Simulation summary

When orthorhombic Cs2RbAgF4 (space group Immm) is calculated with vdW-DF3-opt2, the mean electron mass is 0.63 electron masses.